DFT results

HgAgTlCl5 (C2/c)
functional: r²SCAN+rVV10
density of states at the Fermi level with spin-orbit coupling: 0.12 per eV per atom

LaAuZn (P-6m2)
functional: r2SCAN
density of states at the Fermi level with spin-orbit coupling: 0.73 per eV per atom

PaMnCsSe3 (Cmcm)
functional: r²SCAN+rVV10
density of states at the Fermi level with spin-orbit coupling: 0.16 per eV per atom

AuCu4Pd5 (P4/mmm)
functional: r2SCAN
density of states at the Fermi level with spin-orbit coupling: 0.59 per eV per atom

AuCoSc4 (C2/c)
functional: r2SCAN
density of states at the Fermi level with spin-orbit coupling: 0.83 per eV per atom

Co4Hf3Mg (R-3m)
functional: r2SCAN
density of states at the Fermi level with spin-orbit coupling: 0.34 per eV per atom
cohesive energy with SOC: 5.10 eV atom⁻¹

SnPu3H (Pm-3m)
functional: r2SCAN
density of states at the Fermi level with spin-orbit coupling: 1.05 per eV per atom

Sc6As2P3Te (C2/m)
functional: r2SCAN
density of states at the Fermi level with spin-orbit coupling: 0.19 per eV per atom

Sn2Au3 (Fdd2)
functional: r2SCAN
density of states at the Fermi level with spin-orbit coupling: 0.26 per eV per atom

Cu4AgAu7 (P-1)
functional: r2SCAN
density of states at the Fermi level with spin-orbit coupling: 0.27 per eV per atom

FeAgSn4 (I4/mcm)
functional: r2SCAN
density of states at the Fermi level with spin-orbit coupling: 0.30 per eV per atom

Ga5CuPtLa (Imm2)
functional: r2SCAN
density of states at the Fermi level with spin-orbit coupling: 0.36 per eV per atom

SnAlMo6 (Pm-3)
functional: r2SCAN
density of states at the Fermi level with spin-orbit coupling: 0.55 per eV per atom

PuNiLaS4 (P21/m)
functional: r2SCAN
density of states at the Fermi level with spin-orbit coupling: 0.51 per eV per atom

GaPt6Ba2Ge (R-3m)
functional: r2SCAN
density of states at the Fermi level with spin-orbit coupling: 0.47 per eV per atom

Ir6Sr4O19 (I23)
functional: r2SCAN
density of states at the Fermi level with spin-orbit coupling: 0.41 per eV per atom